DFT results

| formula | symmetry | method | ratio of bulk to shear moduli (K/G) | compressional wave velocity [km s⁻¹] | shear wave velocity [km s⁻¹] | mean sound velocity vm [km s⁻¹] | Debye temperature θD [K] | minimal lattice thermal conductivity (k_min) [W/m-K] |
|---|---|---|---|---|---|---|---|---|
| C₁₀H₁₂CuN₄O₄ | P2₁/c, monoclinic | r2SCAN+rVV10 | 1.97 | 4.06 | 2.23 | 2.49 | 352 | 1.1 |